DFT results

[PET-OMat-S+D3(BJ) (machine-learned potential)] Rh2BaF12 (space group P-1, #2): conventional cell volume (Z = 1) = 219.7 Å³
[DFT (PBE)] lanthanum hexaboride (LaB6) (space group Pm-3m, #221): conventional cell volume (Z = 1) = 71.61 Å³, volume per atom = 10.23 Å³
[DFT (PBEsol)] RhMo3 (space group Pm-3n, #223): conventional cell volume (Z = 2) = 119.4 Å³
[DFT (PBEsol)] WV (space group Cmmm, #65): conventional cell volume = 57.41 Å³, number of formula units Z = 2
[MS2] orthorhombic aluminum tungstate: conventional cell volume = 1051 Å³, number of atoms in the cell = 68
[DFT (PBEsol)] L12 Ni3Fe (space group Pm-3m): conventional cell volume = 42.39 Å³, number of formula units Z = 1
[rev-vdW-DF2] scandium monoselenide (ScSe) (space group P-6m2, #187): conventional cell volume = 40.82 Å³, number of atoms in the cell = 2
[SevenNet-0 (machine-learned potential)] fluorite-type Ga2Au: conventional cell volume = 239.6 Å³, number of atoms in the cell = 12, volume per atom = 19.97 Å³
[SCAN+rVV10] Mg4IrPtAl2 (space group P-6m2): conventional cell volume (Z = 1) = 137.2 Å³, volume per atom = 17.15 Å³
[DFT (PBEsol)] Y2NiGa (space group Amm2): conventional cell volume = 169.7 Å³, number of formula units Z = 2
[r2SCAN meta-GGA] CaAgTe2 (space group C2): conventional cell volume (Z = 8) = 964.8 Å³, volume per atom = 30.15 Å³
[MS1] Ni3Ga (space group I4/mmm): conventional cell volume (8 atoms) = 87.57 Å³
[r2SCAN meta-GGA] Nb4RbO5F (space group P4/mmm, #123): conventional cell volume (11 atoms) = 147.5 Å³, volume per atom = 13.41 Å³
[r2SCAN meta-GGA] LiNa2P (space group P63/mmc, #194): conventional cell volume = 159.8 Å³, number of atoms in the cell = 8
[SCAN+rVV10] Tl2CaGeS4 (space group I-42m): conventional cell volume = 399.8 Å³, number of atoms in the cell = 16
[r2SCAN meta-GGA] Ru2Zr (space group Fd-3m, #227): conventional cell volume = 393.1 Å³, number of atoms in the cell = 24
[HSE06 hybrid DFT] Co4HfGe3 (space group I4/mmm, #139) (remark: doubtful: it relaxed to a cell whose proportions differ from the given one's by over 8%): conventional cell volume = 207.3 Å³, number of formula units Z = 2
[DFT (PBEsol)] AlIn (space group P4/mmm): conventional cell volume = 42.38 Å³, number of formula units Z = 1, volume per atom = 21.19 Å³
[r2SCAN meta-GGA] AlB2-type MnB2 (space group P6/mmm): conventional cell volume = 23.67 Å³, number of atoms in the cell = 3
[PBEsol+D3(BJ)] MgCaTe2 (space group P4/mmm): conventional cell volume = 109.6 Å³, number of atoms in the cell = 4
[rSCAN] Ag2AuTi (space group I4/mmm, #139) (remark: doubtful: it relaxed to a cell whose proportions differ from the given one's by over 8%): conventional cell volume = 136.8 Å³, number of atoms in the cell = 8
[r2SCAN meta-GGA] Zr5GeN8 (space group I-4): conventional cell volume = 317.7 Å³, number of formula units Z = 2, volume per atom = 11.34 Å³
[HSE06 hybrid DFT] Rb2SnGeO3 (space group R3m): conventional cell volume (hexagonal axes, 21 atoms) = 467.7 Å³
[DFT (PBE)] SiPb (space group P63mc, #186): conventional cell volume (4 atoms) = 122.9 Å³
[r2SCAN meta-GGA] YBaB12 (space group Fm-3m, #225): conventional cell volume = 581.3 Å³, number of atoms in the cell = 56, volume per atom = 10.38 Å³
[HSE06 hybrid DFT] Au2Mg2Ca3P4 (space group P-3m1, #164): conventional cell volume (Z = 1) = 233.1 Å³
[r2SCAN+rVV10] Sb4Te4SeS (space group P2/m, #10): conventional cell volume = 304.6 Å³, number of formula units Z = 1
[DFT (PBEsol)] FeCo4Si3 (space group Cmmm): conventional cell volume (Z = 2) = 165.2 Å³
[r2SCAN meta-GGA] Nb2S (space group C2/m, #12): conventional cell volume = 423.8 Å³, number of atoms in the cell = 24, volume per atom = 17.66 Å³
[HSE06 hybrid DFT] K4MnFe3O8 (space group P-4): conventional cell volume (Z = 1) = 248.3 Å³, volume per atom = 15.52 Å³
[r2SCAN+rVV10] ordered Cs0.5Rb0.5PbAs (space group P3m1, #156): conventional cell volume = 215.2 Å³, number of atoms in the cell = 6, volume per atom = 35.86 Å³
[LAK] Cu2Al3 (space group P-3m1): conventional cell volume = 74.49 Å³, number of atoms in the cell = 5